Computed values

* TiP (space group P6_3/mmc): DFT (r2SCAN) free-carrier plasma frequency 2.9 eV, RMS Fermi speed 0.35 ×10⁶ m/s, logarithmic average phonon frequency ω_log 29 meV, λ-weighted rms phonon frequency √⟨ω²⟩ 33 meV, EPC constant λ × second moment of the phonon energy ⟨ω²⟩ 190 meV², phonon energy at 50% of the integrated e-ph coupling strength λ 28 meV
* Ta3W (space group P4/mmm): DFT (r2SCAN) free-carrier plasma frequency 8.2 eV, RMS Fermi speed 0.67 ×10⁶ m/s, logarithmic average phonon frequency ω_log 14 meV, λ-weighted rms phonon frequency √⟨ω²⟩ 16 meV, EPC constant λ × second moment of the phonon energy ⟨ω²⟩ 170 meV², phonon energy at 50% of the integrated e-ph coupling strength λ 15 meV
* Sr3Ir4Sn4 (space group I-43m): PBEsol + SOC free-carrier plasma frequency 2.0 eV, RMS Fermi speed 0.20 ×10⁶ m/s, logarithmic average phonon frequency ω_log 11 meV, λ-weighted rms phonon frequency √⟨ω²⟩ 14 meV, EPC constant λ × second moment of the phonon energy ⟨ω²⟩ 120 meV², phonon energy at 50% of the integrated e-ph coupling strength λ 12 meV
* LaAuSb2 (space group P4/nmm): DFT (r2SCAN) a-axis plasma energy 5.5 eV, plasma energy along the c axis 1.3 eV
* Mo3B2 (space group P4/mbm): DFT (r2SCAN) a-axis plasma energy 6.1 eV, plasma energy along the c axis 5.1 eV
* Sr4GaSi3 (space group Pmm2): DFT (r2SCAN) free-carrier plasma frequency 2.2 eV, RMS Fermi speed 0.47 ×10⁶ m/s, electronic density of states N(E_F) for both spin directions 0.24 per eV per atom, electron–phonon coupling constant λ 0.19, electron–phonon transport coupling constant λ_tr 0.19, median phonon energy weighted by α_tr²F(ω)/ω 15 meV
* MnPt5 (space group Cmmm): DFT (PBEsol) spin-resolved plasma frequency (majority channel) 4.6 eV, majority-spin DOS at E_F 0.61 per eV per atom, electron-phonon coupling strength in the majority-spin channel 0.28, majority-spin transport electron-phonon coupling constant 0.30, Drude plasma energy ħω_p in the minority-spin channel 3.5 eV, minority-spin DOS at E_F 0.41 per eV per atom
* Mg2Rh (space group I4/mmm): DFT (r2SCAN) free-carrier plasma frequency 5.6 eV, RMS Fermi speed 0.81 ×10⁶ m/s, electronic density of states N(E_F) for both spin directions 0.30 per eV per atom, electron–phonon coupling constant λ 0.17, electron–phonon transport coupling constant λ_tr 0.17, median phonon energy weighted by α_tr²F(ω)/ω 15 meV
* Zr5C3N2 (space group R-3m): DFT (r2SCAN) free-carrier plasma frequency 5.6 eV, RMS Fermi speed 0.88 ×10⁶ m/s, electronic density of states N(E_F) for both spin directions 0.20 per eV per atom, electron–phonon coupling constant λ 0.39, electron–phonon transport coupling constant λ_tr 0.47, median phonon energy weighted by α_tr²F(ω)/ω 35 meV
* RuSn2 (space group I4/mcm): PBEsol + SOC free-carrier plasma frequency 5.3 eV, RMS Fermi speed 0.59 ×10⁶ m/s, logarithmic average phonon frequency ω_log 11 meV, λ-weighted rms phonon frequency √⟨ω²⟩ 13 meV, EPC constant λ × second moment of the phonon energy ⟨ω²⟩ 100 meV², phonon energy at 50% of the integrated e-ph coupling strength λ 9.9 meV
* RuO3 (space group P6_322): DFT (r2SCAN) a-axis plasma energy 1.9 eV, plasma energy along the c axis 3.2 eV
* ScNiAl2 (space group Cmcm): DFT (r2SCAN) a-axis plasma energy 4.9 eV, plasma frequency along the b axis 4.0 eV, plasma energy along the c axis 3.1 eV
* CaPtSi (space group P2_13): PBEsol + SOC free-carrier plasma frequency 2.7 eV, RMS Fermi speed 0.55 ×10⁶ m/s, logarithmic average phonon frequency ω_log 13 meV, λ-weighted rms phonon frequency √⟨ω²⟩ 21 meV, EPC constant λ × second moment of the phonon energy ⟨ω²⟩ 99 meV², phonon energy at 50% of the integrated e-ph coupling strength λ 13 meV
* Y2Au2In (space group P4/mbm): DFT (r2SCAN) a-axis plasma energy 3.0 eV, plasma energy along the c axis 5.5 eV
* PdPtAuIn (space group Pmmm): DFT (r2SCAN) a-axis plasma energy 4.5 eV, plasma frequency along the b axis 3.6 eV, plasma energy along the c axis 3.3 eV
* SrPtIn6 (space group P4/mmm): PBEsol + SOC a-axis plasma energy 5.1 eV, plasma energy along the c axis 3.8 eV
* Y3Ge5 (space group Fdd2): DFT (r2SCAN) free-carrier plasma frequency 2.6 eV, RMS Fermi speed 0.38 ×10⁶ m/s, logarithmic average phonon frequency ω_log 11 meV, λ-weighted rms phonon frequency √⟨ω²⟩ 14 meV, EPC constant λ × second moment of the phonon energy ⟨ω²⟩ 170 meV², phonon energy at 50% of the integrated e-ph coupling strength λ 10 meV
* Heusler Co2HfSn: DFT (PBEsol) spin-resolved plasma frequency (majority channel) 3.1 eV, majority-spin DOS at E_F 0.20 per eV per atom, electron-phonon coupling strength in the majority-spin channel 0.20, majority-spin transport electron-phonon coupling constant 0.23
* TiPdPtAu (space group I-4m2): DFT (r2SCAN) free-carrier plasma frequency 4.2 eV, RMS Fermi speed 0.54 ×10⁶ m/s, electronic density of states N(E_F) for both spin directions 0.37 per eV per atom, electron–phonon coupling constant λ 0.16, electron–phonon transport coupling constant λ_tr 0.17, median phonon energy weighted by α_tr²F(ω)/ω 18 meV
* FeNiPt2 (space group P4/mmm): DFT (PBEsol) spin-resolved plasma frequency (majority channel) 5.3 eV, majority-spin DOS at E_F 0.19 per eV per atom, electron-phonon coupling strength in the majority-spin channel 0.13, majority-spin transport electron-phonon coupling constant 0.12, Drude plasma energy ħω_p in the minority-spin channel 3.0 eV, minority-spin DOS at E_F 0.68 per eV per atom